DFT results

CsCl-type CsI, at 0.5 GPa
functional: PBEsol
mean linear thermal expansion coefficient at 300 K: 41.05 10⁻⁶/K
mean Grüneisen parameter at 300 K: 2.036
heat capacity at constant pressure at 300 K: 53.32 J/(mol K)
entropy at 298.15 K: 119.28 J/(mol K)
experimental value: CsI (B2, Pm-3m) at ambient pressure: standard entropy 123.1 J/(mol K) (298.15 K); CsI (Pm-3m) at ambient pressure: linear thermal expansion coefficient 48.6 10⁻⁶/K (300 K), Grüneisen parameter 2 (expansion), heat capacity 52.2 J/(mol K)